DFT results

Formula  Symmetry  Method  Result  measured
BiAuSeS  R3m  r2SCAN+rVV10  energy above the convex hull 126 meV/atom; energy of cohesion 3.21 eV/atom; crystallographic density D_x 7.21 g/cm^3; SOC-corrected formation energy -0.088 eV/atom  -
Y2NiTiO6  R3  r2SCAN+U  energy above the convex hull 54 meV/atom; crystallographic density D_x 5.42 g/cm^3  -
AmKCs2Br6  Fm-3m, cubic  r2SCAN+rVV10  energy above the convex hull 39 meV/atom; energy of cohesion 3.36 eV/atom; crystallographic density D_x 4.19 g/cm^3; SOC-corrected formation energy -1.973 eV/atom  -
AgAcO2  P63/mmc, hexagonal  r²SCAN  energy above the convex hull 47 meV/atom; energy of cohesion 5.34 eV/atom; crystallographic density D_x 7.18 g/cm^3; SOC-corrected formation energy -2.317 eV/atom  -
PaCoPbO5  C2/c, monoclinic  r2SCAN+U  energy above the convex hull 145 meV/atom; crystallographic density D_x 7.56 g/cm^3; SOC-corrected formation energy -2.312 eV/atom  -
TiNa2Cl4  Pbam, orthorhombic  r2SCAN+U  energy above the convex hull 7 meV/atom; crystallographic density D_x 2.44 g/cm^3  -
palladium selenite  P21/m, monoclinic  r2SCAN+rVV10  energy above the convex hull 5 meV/atom; energy of cohesion 3.84 eV/atom; crystallographic density D_x 5.16 g/cm^3  -
CdYCsCl6  P312, trigonal  r2SCAN+rVV10  energy above the convex hull 42 meV/atom; energy of cohesion 3.80 eV/atom; crystallographic density D_x 2.94 g/cm^3  -
Tl4SiSe4  C2/c  r2SCAN+rVV10  energy above the convex hull 0.0 meV/atom; energy of cohesion 3.31 eV/atom; crystallographic density D_x 7.41 g/cm^3; SOC-corrected formation energy -0.475 eV/atom  Tl4SiSe4 (monoclinic): density 7.41 g/cm³ (X-ray density)
Na3LiCrSbO6  C2  r2SCAN+U  energy above the convex hull 0.0 meV/atom; crystallographic density D_x 4.48 g/cm^3; SOC-corrected formation energy -2.089 eV/atom  -
Ac2BrF5  Immm, orthorhombic  r²SCAN  energy above the convex hull 41 meV/atom; energy of cohesion 5.78 eV/atom; crystallographic density D_x 6.52 g/cm^3; SOC-corrected formation energy -4.176 eV/atom  -
PbAgTl2Br5  Cmc21, orthorhombic  r2SCAN+rVV10  energy above the convex hull 17 meV/atom; energy of cohesion 2.91 eV/atom; crystallographic density D_x 6.55 g/cm^3; SOC-corrected formation energy -0.800 eV/atom  -
TaCrSr2O6  I4/m, tetragonal  r2SCAN+U  energy above the convex hull 0.0 meV/atom; crystallographic density D_x 6.82 g/cm^3; SOC-corrected formation energy -3.209 eV/atom  -
ScVSbO6  C2/c  r2SCAN+U  energy above the convex hull 71 meV/atom; crystallographic density D_x 5.13 g/cm^3; SOC-corrected formation energy -2.529 eV/atom  -
HgCuSI  Pna21, orthorhombic  r2SCAN+rVV10  energy above the convex hull 19 meV/atom; energy of cohesion 2.62 eV/atom; crystallographic density D_x 6.81 g/cm^3; SOC-corrected formation energy -0.271 eV/atom  HgCuSI (orthorhombic, low-temperature): density 6.71 g/cm³
C14H8MnN8  C2/c, monoclinic  r2SCAN+rVV10  energy above the convex hull 252 meV/atom; energy of cohesion 5.37 eV/atom; crystallographic density D_x 1.62 g/cm^3  -